Calculated properties

Q: What does r2SCAN give for ZrAuGe2 [P4/nmm]?
A: The field gradient Vzz (Zr) is 0.07 ×10²¹ V/m² and the field gradient's asymmetry (Zr) is 0.00.